{"formula": "trigonal GaHfSbO6", "sg": "P312, #149", "xc": "r²SCAN+rVV10", "theoretical band gap Eg [eV]": 3.80}
{"formula": "pyrite-type PtBi2", "sg": "Pa-3", "case": "holes", "xc": "r²SCAN+SOC", "remark": "The undoped crystal's own electrons and holes change the coefficient by 10 μV/K or more up to 10²¹ per cm³ at 300 K, up to 10²¹ at 600 K and up to 10²¹ at 900 K, and the second set's often at heavier doping and lower temperature too. Those values hang on the overlap, and on giving electrons and holes the same relaxation time. HSE06 gives these bands no gap", "Seebeck coefficient (1e+18 cm⁻³ doping, 300 K) [uV/K]": 9, "Seebeck coefficient (1e+19 cm⁻³ doping, 300 K) [uV/K]": 9, "Seebeck coefficient (1e+20 cm⁻³ doping, 300 K) [uV/K]": 11, "Seebeck coefficient (1e+21 cm⁻³ doping, 300 K) [uV/K]": 24}